According to r2SCAN, AlInSb2 in Pmm2 has a unit cell volume of 386.8 Å³ and a number of formula units Z of 3.
According to r2SCAN, SnAu4GeSb2 in Cmmm has a unit-cell volume of 355.7 Å³ and a number of atoms in the cell of 16.
At the PBE+D3(BJ) level, MgSnO2 in P4mm shows a unit-cell volume of 68.36 Å³ and a number of atoms in the cell of 4.
At the PET-MAD-S 1.6 (machine-learned potential) level, PtRh3 in Pm-3m shows a cell volume V (Z = 1) of 56.53 Å³ and a volume per atom of 14.13 Å³.
At the PBEsol level, Al2YLaO6 in R32 shows a unit-cell volume (hexagonal axes, 30 atoms) of 315.7 Å³.
At the PBE+D3(BJ) level, zinc-blende boron phosphide shows a volume of the conventional unit cell (8 atoms) of 93.66 Å³.
According to PBEsol, Ru2YGeAs in I4mm (remark: doubtful: it relaxed to a cell whose proportions differ from the given one's by over 8%) has a unit cell volume of 172.0 Å³ and a number of formula units Z of 2.
At the LDA level, yttrium bismuthide in Pm-3m shows a cell volume V of 54.28 Å³, a number of formula units Z of 1 and a volume per atom of 27.14 Å³.
According to r2SCAN, SrTl2P2O6 in C2/m has a cell volume V of 365.6 Å³ and a number of atoms in the cell of 22.
According to r2SCAN, In2NaAgTe4 in I-42m has a cell volume V (Z = 2) of 574.8 Å³.
According to PBEsol, ZnHgCd2Se4 in Pmm2 has a unit cell volume (8 atoms) of 213.7 Å³.
At the r2SCAN level, Re3Ge in R-3c shows a volume of the unit cell (hexagonal axes) of 365.3 Å³ and a number of formula units Z of 6.
At the HSE06 level, HfZnO3 in I4/mcm shows a unit-cell volume of 241.1 Å³ and a number of atoms in the cell of 20.
At the r2SCAN level, PdLaMg in P-62m shows a unit-cell volume of 215.9 Å³, a number of formula units Z of 3 and a volume per atom of 23.99 Å³.
At the PBEsol level, sphalerite zinc selenide shows a cell volume (Z = 4) of 179.2 Å³ and a volume per atom of 22.40 Å³.
According to EAM (force field), Ag3Au4 in Immm has a conventional cell volume of 234.6 Å³, a number of formula units Z of 2 and a volume per atom of 16.76 Å³.
According to r2SCAN, KNa2RhF8 in P2/m has a conventional cell volume of 176.2 Å³, a number of atoms in the cell of 12 and a volume per atom of 14.68 Å³.
At the r2SCAN level, Sc10Ge3As3 in P-62m shows a conventional cell volume of 315.8 Å³, a number of formula units Z of 1 and a volume per atom of 19.74 Å³.
At the r²SCAN+D3(BJ) level, SnSb6Te10 in R-3m shows a unit cell volume (hexagonal axes) of 1664 Å³ and a number of atoms in the cell of 51.
According to r2SCAN, FeSc2Si2 in Immm has a unit-cell volume (10 atoms) of 163.1 Å³ and a volume per atom of 16.31 Å³.
At the MACE-MPA-0 (machine-learned potential) level, MoW2S9 in Cmmm shows a conventional cell volume (24 atoms) of 645.5 Å³.
According to r2SCAN, Mg2NiRhP2 in Ibam has a unit cell volume of 355.4 Å³, a number of formula units Z of 4 and a volume per atom of 14.81 Å³.
At the r2SCAN level, GaMnSi in I4/mmm shows a volume of the unit cell (Z = 4) of 158.5 Å³ and a volume per atom of 13.21 Å³.
At the vdW-DF-cx level, IrMo2Si3 in P4/mmm shows a cell volume V (6 atoms) of 82.19 Å³ and a volume per atom of 13.70 Å³.
At the SevenNet-l3i5 (machine-learned potential) level, CoFe2Mn2 in R3m shows a cell volume V (hexagonal axes) of 161.9 Å³, a number of formula units Z of 3 and a volume per atom of 10.79 Å³.
According to PET-OMAD-S (machine-learned potential), PdMgCa in Pnma has a unit cell volume of 261.5 Å³, a number of formula units Z of 4 and a volume per atom of 21.79 Å³.
At the PBEsol level, VTa2C3 in Immm shows a unit cell volume of 124.4 Å³, a number of formula units Z of 2 and a volume per atom of 10.37 Å³.
At the LDA level, In4AlP3As2 in R3m shows a unit cell volume (hexagonal axes) of 745.3 Å³ and a number of formula units Z of 3.
At the HSE06 level, Au2IrIn3 in P4/mmm shows a cell volume (6 atoms) of 112.9 Å³.
According to r2SCAN, Li2Cs3F5 in Amm2 has a volume of the conventional unit cell of 419.0 Å³ and a number of formula units Z of 2.
According to PBEsol, AlMo in Cmmm has a volume of the unit cell of 59.82 Å³ and a number of formula units Z of 2.
At the PBEsol level, CoIrTi6 in I4/mmm shows a conventional cell volume (16 atoms) of 239.5 Å³.